Computed values

The (21-31) surface plane of PrPt<sub>5</sub> (P6/mmm) was studied in DFT (r2SCAN), where its surface energy equals 1.74 J/m2.
The (10-11) surface plane of Y<sub>2</sub>(CN<sub>2</sub>)<sub>3</sub> (R-3c) (terminated by CN<sub>2</sub> over N) was studied in DFT (r2SCAN), where its surface energy equals 0.79 J/m2.